Calculated properties

1. Fe2 Ga3 Pt1 in P4/mmm, tetragonal: DFT (PBEsol) volume of the unit cell (6 atoms) 76.00 Å³
2. Cu3 N3 Nb2 S1 in Pca21, orthorhombic: r²SCAN+rVV10 volume of the conventional unit cell 921.6 Å³, number of atoms in the cell 72
3. ordered SrSmGa0.75Al0.25O4 in C2, monoclinic: DFT (r2SCAN) cell volume V 717.9 Å³, number of atoms in the cell 56
4. H3 I1 Rb4 in Pm-3m, cubic: DFT (LDA) volume of the conventional unit cell 274.0 Å³, number of atoms in the cell 8
5. magnesium metagermanate ilmenite: DFT (r2SCAN) volume of the conventional unit cell (hexagonal axes, 30 atoms) 290.7 Å³
6. Sc8MnCu2 in C2/m: MACE-MPA-0 (machine-learned potential) volume of the unit cell 449.6 Å³, number of atoms in the cell 22, volume per atom 20.44 Å³
7. Fe1 Li1 Mo2 O8 in P-1, triclinic: r²SCAN+U conventional cell volume (Z = 2) 320.2 Å³
8. Cs1 Na1 S1 in P4/nmm, tetragonal: DFT (PBEsol) volume of the conventional unit cell 175.4 Å³, number of formula units Z 2
9. TaNb6Zn in Pm-3: hybrid DFT (HSE06) unit-cell volume (Z = 1) 141.2 Å³, volume per atom 17.65 Å³
10. B4 Mn1 W3 in Imm2, orthorhombic: DFT (PBEsol) cell volume V 156.3 Å³, number of formula units Z 2, volume per atom 9.770 Å³
11. Al1 Fe1 O6 Sc2 in P-6m2, hexagonal: r²SCAN+U conventional cell volume (Z = 1) 108.2 Å³
12. Be2 H1 P1 in Pm, monoclinic: DFT (r2SCAN) volume of the conventional unit cell (8 atoms) 88.56 Å³
13. CsTe2O6 in Fd-3m: r²SCAN+D4 conventional cell volume (72 atoms) 1133 Å³, volume per atom 15.73 Å³
14. As1 Br6 Cu1 K2 in Fm-3m, cubic: r²SCAN+rVV10 unit-cell volume (40 atoms) 1142 Å³
15. ZnSiN2 (zinc silicon nitride) in P3m1, trigonal: DFT (PBEsol) cell volume V 42.09 Å³, number of atoms in the cell 4
16. Cu3 In1 O2 in R-3m, rhombohedral: PET-OMAD-S (machine-learned potential) conventional cell volume (hexagonal axes) 275.1 Å³, number of atoms in the cell 18
17. Bi1 Ge2 Sb3 Se8 in C222, orthorhombic: DFT (PBE) conventional cell volume (28 atoms) 760.9 Å³, volume per atom 27.17 Å³
18. Ba1 Co1 S2 in P4/nmm, tetragonal: PET-OMat-S (machine-learned potential) unit cell volume 174.6 Å³, number of atoms in the cell 8
19. RbC8 in Fddd: r²SCAN0 conventional cell volume 949.0 Å³, number of formula units Z 8
20. fluorite-type platinum dialuminide in Fm-3m, cubic: rev-vdW-DF2 volume of the unit cell (Z = 4) 209.2 Å³, volume per atom 17.43 Å³
21. Hf1 O6 Pb2 Zr1 in R3m, rhombohedral: DFT (PBE) unit cell volume (hexagonal axes) 444.9 Å³, number of formula units Z 3, volume per atom 14.83 Å³
22. antiperovskite Mn3AlN: SCAN (remark: doubtful) conventional cell volume 59.88 Å³, number of atoms in the cell 5, volume per atom 11.98 Å³
23. Cu2 Ni1 O5 Si1 in C2/m, monoclinic: r²SCAN+U unit cell volume (Z = 4) 416.5 Å³
24. Al1 Pt2 Ti1 in I4/mmm, tetragonal: DFT (r2SCAN) volume of the conventional unit cell (Z = 2) 121.0 Å³
25. Ag2As2S3TeSe2 in Cm: DFT (PBE) unit-cell volume 570.6 Å³, number of atoms in the cell 20
26. In2 O8 P1 W1 in Cmmm, orthorhombic: vdW-DF-C09 volume of the conventional unit cell (Z = 2) 269.2 Å³
27. Ba1 O3 Ta1 in Pm-3m, cubic: PBEsol+U unit cell volume 67.52 Å³, number of formula units Z 1
28. B2 Ru3 Yb1 in P6/mmm, hexagonal: DFT (r2SCAN) cell volume V 77.24 Å³, number of formula units Z 1
29. Ge2 O5 W1 in P1, triclinic: DFT (r2SCAN) unit cell volume 1193 Å³, number of atoms in the cell 80
30. C10H7F2N3O in P-1, triclinic: SevenNet-0+D3(BJ) (machine-learned potential) unit cell volume (Z = 2) 471.0 Å³, volume per atom 10.24 Å³
31. Ga2 Hf6 N1 in Fm-3m, cubic: SCAN volume of the conventional unit cell 641.8 Å³, number of atoms in the cell 36
32. Co1 Mo3 in Pm-3n, cubic: hybrid DFT (HSE06) (remark: doubtful) unit-cell volume (Z = 2) 116.4 Å³